First-principles data

Calculations on hole-type charge carriers in monoclinic ZnAs₂ with HSE06 + spin-orbit coupling yield a Seebeck coefficient at 300 K (doping 1e+18 per cm³) of 469 μV/K, a Seebeck coefficient at 300 K (doping 1e+19 per cm³) of 274 μV/K, a Seebeck coefficient at 300 K (doping 1e+20 per cm³) of 101 μV/K and a Seebeck coefficient at 300 K (doping 1e+21 per cm³) of 24 μV/K.
With HSE06 + spin-orbit coupling, we obtain for hole-type charge carriers in wurtz-stannite GaCd₂AgSe₄ (Pmn2₁, No. 31) a Seebeck coefficient at 300 K (doping 1e+18 per cm³) of 461 μV/K, a Seebeck coefficient at 300 K (doping 1e+19 per cm³) of 272 μV/K, a Seebeck coefficient at 300 K (doping 1e+20 per cm³) of 126 μV/K and a Seebeck coefficient at 300 K (doping 1e+21 per cm³) of 38 μV/K.